Calculated properties

DFT (r2SCAN) predicts that the silver niobium oxide AgNbO3 [Ima2, No. 46] has a magnetic moment of 0.00 μB per formula unit.

rSCAN gives layered perovskite Rb2MnF4 (remark: other calculations of this phase find no net moment) a total magnetic moment per formula unit of 5.00 μB.

DFT (r2SCAN) predicts that the ruthenium osmium silicide RuOsSi2 [P21, No. 4] has a magnetic moment per formula unit of 0.00 μB.

DFT (r2SCAN) predicts that the calcium indium chromium sulfide CaInCrS4 [Imma, No. 74] has a total magnetic moment per formula unit of 0.00 μB.

DFT (PBEsol) gives Ba2BC2N2(CN) [R3m, No. 160] a total spin moment per formula unit of 0.00 μB.

r2SCAN+rVV10 gives Hg2GeF6 [C2/m] a net moment per formula unit of 0.00 μB.

r2SCAN+rVV10 gives the yttrium tin telluride Y3SnTe2 [C2/c, No. 15] a magnetic moment of 0.00 μB/formula unit.

DFT (r2SCAN) predicts that SrLa2Al2TiO9 [P3c1, No. 158] has a total spin moment of 0.00 μB/formula unit.

DFT (r2SCAN) predicts that the Mn-Rh-Ir compound MnRhIr2 [I-4m2, No. 119] has a net magnetic moment of 0.00 μB per formula unit.

DFT (r2SCAN) predicts that the barium neptunium oxide BaNpO4 [Pbcm, No. 57] has a total magnetic moment of 0.00 μB per formula unit.

r2SCAN+U predicts that the mercury manganese oxide HgMn6O13 [R-3, No. 148] (remark: the magnetic order is undecided) has a magnetic moment of 18.0 μB/formula unit.

DFT (r2SCAN) predicts that the indium ruthenium oxide InRuO3 [P31c, No. 159] has a magnetic moment of 0.00 μB per formula unit.